InPSeS3 (P1)
functional: r2SCAN+rVV10 and r2SCAN
largest shear thickness coupling k2: 2.9 %
largest clamped film e31f: 0.31 C/m²
largest harvesting figure: 1.0 GPa

Li<sub>3</sub>Mn<sub>2</sub>CrO<sub>6</sub> (C2/m, no. 12)
functional: r2SCAN+U
hole mass (along b): 0.81 m_e
hole mass (along a): 6.4 m_e

Ag2ZnSnTe4 (I-4)
functional: r2SCAN+rVV10
volume: 31.6 Å³ per atom

Ta<sub>3</sub>Nb<sub>4</sub>Co<sub>6</sub> (R-3m, no. 166), -1.5% isotropic strain within the (0001) plane
functional: r²SCAN
density of states within about 0.4 eV of the Fermi level: 0.986 states/eV per atom
energy relative to the unstrained cell: 8.873 meV/atom
mean in-plane stress, positive in tension: -6.497 GPa

Ca<sub>2</sub>As<sub>3</sub> (P2/c, no. 13)
functional: r²SCAN
mean electron effective mass: 0.36 electron masses

Mg<sub>12</sub>B<sub>23</sub>C (R32, no. 155), distant pair
functional: r²SCAN
lattice constant a: 10.58 Å
lattice constant c: 21.05 Å
shortest distance between the two C atoms: 3.472 Å

ThCr2Si2-type BaCo<sub>2</sub>As<sub>2</sub> (I4/mmm, no. 139), (001) surface, terminated by half a plane of Ba over As
functional: r²SCAN
work function: 1.55 eV

ThTa<sub>6</sub>Cl<sub>18</sub> (R-3, no. 148)
functional: r2SCAN+rVV10
volume: 25.6 Å³ per atom

SrGaGe2 (P-3m1)
functional: r²SCAN
resistivity times mean free path along worst axis: 136 ×10⁻¹⁶ Ω m²

NiSi (Pmmn, no. 59), Co atom occupying a Si lattice site, with 12.5% cobalt
functional: HISS
density of states within about 0.4 eV of the Fermi level: 0.150 states/eV per atom
spin polarisation near the Fermi level: 7.94 %
net spin moment of the cell: 1.833 μB
largest spin moment on one atom: 1.792 μB

Pd<sub>6</sub>AgZn<sub>2</sub> (Fmmm, no. 69)
functional: SOGGA
density of states within about 0.2 eV of the Fermi level: 0.571 states/eV per atom

CsPt<sub>8</sub>Si<sub>8</sub> (P-1, no. 2)
functional: r²SCAN
shear modulus: 58 GPa
Young's modulus: 151 GPa

PtNi<sub>4</sub> (I4/m, no. 87)
functional: MEAM (force field)
lowest optical phonon at the zone centre (negative if imaginary): 168.4 cm⁻¹

amorphous B51H28N21 at 2.017 g/cm³
functional: r2SCAN+rVV10
remark: a learned potential made the glass; this method failed its lab check; its conductivities tend to be low
Allen-Feldman thermal conductivity at 300 K: 1.11 W/(m K)
thermal diffusivity at 300 K: 0.516 mm²/s

Zn<sub>3</sub>In<sub>2</sub>Se<sub>6</sub> (R3, no. 146)
functional: r2SCAN+rVV10 shifted to the HSE06 gap
calculated onset above band gap: 0.09 eV
onset of direct absorption at 10 per μm: 3.30 eV
direct absorption at 589 nm: 2.7 per μm
efficiency of an ideal solar cell 0.5 μm thick by direct absorption: 22.4 %

CaNi<sub>4</sub>Al<sub>8</sub> (I4/mmm, no. 139)
functional: r²SCAN
colour CIELAB (L*): 74
colour CIELAB (a*): 1
colour CIELAB (b*): -8
colour CIELAB (C*): 8

ZnGaON (Pmc2<sub>1</sub>, no. 26), at 300 kelvin
functional: r²SCAN
median free path (heat carriers): 220 nm
median speed (heat carriers): 3.1 km/s
median lifetime (heat carriers): 64 ps

CaNi2Ge (P63/mmc)
functional: r²SCAN
calculated band gap: 0.00 eV

a-Zr-Ta-Lu-O (cation ratio Zr:Ta:Lu = 53:40:7)
functional: r2SCAN+rVV10
remark: a learned potential made the glass
mean Born charge (Lu): 3.91 e
mean Born charge (O): -2.52 e
mean Born charge (Ta): 5.94 e
mean Born charge (Zr): 5.29 e

Rb2MnBr4 (I4/mmm), Ba substituting for Rb, 1 in 8
functional: r²SCAN
substitution energy: 0.07 eV

CaZr<sub>2</sub>IrO<sub>8</sub> (Cmmm, no. 65)
functional: r²SCAN
Neel temperature: 175 K
mean field temperature: 290 K
Curie Weiss temperature: -298 K
magnon bandwidth: 60 meV
fastest magnon speed: 31 km/s
slowest magnon speed: 11 km/s

Li<sub>2</sub>BeGeO<sub>4</sub> (I-4, no. 82)
functional: r²SCAN
quadrupole coupling size (Ge): 3.41 MHz
highest NQR line (Ge): 0.569 MHz
field gradient Vzz (O): 8.82 ×10²¹ V/m²
field gradient's asymmetry (O): 0.33
quadrupole coupling size (O): 5.46 MHz
highest NQR line (O): 1.60 MHz

NaLaSiS4 (P21)
functional: r²SCAN
formation energy: -1.61 eV per atom

LaHfRh (I4/mmm, no. 139)
functional: r²SCAN
volume: 24.1 Å³ per atom

4H-SiC (P6<sub>3</sub>mc, no. 186), -1% isotropic strain within the (10-10) plane
functional: r²SCAN
lowest optical phonon at the zone centre (negative if imaginary): 199.4 cm⁻¹
mean lattice thermal conductivity at 300 K: 450.8 W/(m K)
lattice thermal conductivity across the c axis at 300 K: 479.8 W/(m K)
lattice thermal conductivity along the c axis at 300 K: 392.8 W/(m K)
mean lattice thermal conductivity at 300 K with a single isotope of each element: 512.4 W/(m K)
experimental value: SiC (4H, P63mc): thermal conductivity 4.8 W/(cm K) (single crystal, 5e+15 carriers per cm³, in the basal plane, 298 K, n-type, steady-state temperature difference); unstrained SiC (4H, P63mc): thermal conductivity 4.9 W/(cm K) (300 K), thermal conductivity 324 W/(m K) (single crystal, along c, 300 K, semi-insulating)

a-Si-Al-O (cation ratio Si:Al = 55:45)
functional: a learned potential
density: 2.427 g/cm³
number density: 72.440 atoms/nm³
mean coordination of the cations: 4.113

FeRh<sub>3</sub> (I4/mmm, no. 139)
functional: r²SCAN
mean Bader charge (Fe): 0.77 e
mean Bader charge (Rh): -0.26 e

SrPdGaSi<sub>2</sub> (I-4m2, no. 119)
functional: r²SCAN
shear modulus: 42.8 GPa
Young's modulus: 111 GPa
Poisson ratio: 0.30
density: 5.68 g/cm³
hydrostatic bulk modulus: 89.8 GPa
universal anisotropy index: 0.09

Cs<sub>3</sub>KTc<sub>2</sub>O<sub>8</sub> (C2/m, no. 12)
functional: r²SCAN
nearest neighbours (Tc–O): 1.75 Å
nearest neighbours (K–O): 2.68 Å
nearest neighbours (Cs–O): 2.90 Å

V2MoS5Te (P3m1)
functional: HSE06+D3(BJ)
remark: doubtful: it includes the strain energy of another functional's geometry
formation energy: -0.93 eV per atom

BaLaMg<sub>2</sub>Ru (P4/mmm, no. 123)
functional: r²SCAN
interband ε2 (3 eV): 9.7
interband ε2 (5 eV): 5.1

Rb<sub>2</sub>TiP<sub>2</sub> (Ibam, no. 72)
functional: r2SCAN+rVV10
highest phonon frequency: 429 cm-1
mean phonon frequency: 167 cm-1
Debye temperature of the mean phonon frequency: 321 K
widest phonon gap: 48 cm-1
zero point energy: 31.2 meV/atom
isochoric specific heat at 298 K: 0.411 J/(g K)